Cd14SnSe16 [Cmm2], interstitial Cu by r²SCAN+rVV10 (remark: may include the filling of a band) → binding energy Eb of one inserted Cu atom 0.04 eV